First-principles data

* PtTeS (space group P3m1, no. 156): r2SCAN+rVV10 compression modulus 64 GPa
* CaGeSe2 (space group Pm, no. 6): HSE06+SOC undoped conductivity σ divided by scattering time τ at 600 K 0.00012 ×10¹⁸ per Ω m s, undoped conductivity σ divided by scattering time τ at 900 K 0.0073 ×10¹⁸ per Ω m s
* Ni6GaGe (space group Fm-3m, no. 225): r²SCAN magnetisation μ_0M 0.17 T, electron spin polarisation at ε_F -70 %
* HfH2Se2 (space group C2/m, no. 12): r2SCAN+D3(BJ) (remark: doubtful) hole effective mass (harmonic mean over directions) 0.295 m_e
* Ba2AgAs (space group R-3m): GGA-PBEsol E_form -0.63 eV per atom
* GaNb4Se4S4 (space group F-43m): r²SCAN mean net atomic charge of Ga from Bader analysis 1.10 e, mean net atomic charge of Nb from Bader analysis 1.58 e, mean net atomic charge of Se from Bader analysis -0.90 e, mean net atomic charge of S from Bader analysis -0.95 e
* zirconium monogermanide (ZrGe) (space group F-43m, no. 216): r²SCAN E − E(Pnma) 994.4 meV atom⁻¹
* SrVO3 (space group P21/m, no. 11), (010) face, 4.0 Å thick layer: LDA surface ionization potential 2.52 eV
* LiZr10CoPd10Pb10 (space group C222, no. 21), (130) face: GGA-PBEsol surface energy 1.56 J m-2
* HfZr2Ti2N5 (space group I4mm, no. 107), point defect Ti(Zr)^{0} (site 2 of 2), 50-site supercell, all Δμ = 0 relative to the elemental phases: r²SCAN formation energy 0.02 eV
* dimagnesium titanate (Mg2TiO4) (space group C2, no. 5): r²SCAN energy separation between the two highest valence bands 0.00 eV
* CuAlF6 (space group R-3), at 300 K: r²SCAN median mean free path Λ of thermal energy carriers 32 nm, median group velocity v_g of the heat carriers 3.8 km s⁻¹, median heat-carrier lifetime 8.0 ps
* Sc5Hf3N8 (space group R-3m), S substituting for N (next to 3 Hf and 3 Sc), 1 in 16: HSE06 ΔE_sub 2.66 eV
* ZnSnSbAs (space group I212121, no. 24): r2SCAN+rVV10 (remark: may be too low, without LO-TO splitting) upper limit of the phonon spectrum 227 cm-1
* UCoAl (space group P-62m), Ga substituting for Al, 1 in 9: r²SCAN (remark: doubtful) electronic DOS in a window of about ±0.4 eV centered on the Fermi energy 0.988 states/eV per atom, spin polarization around the Fermi energy 37.40 %, cell spin magnetic moment 15.03 Bohr magnetons, maximum site-projected spin moment 1.809 Bohr magnetons
* Hf3P2 (space group Pnma, no. 62), (100) face, terminated by Hf over P: r²SCAN surface relaxation Δz of the outer Hf atoms (relative to the slab center, outward positive) -0.20 Å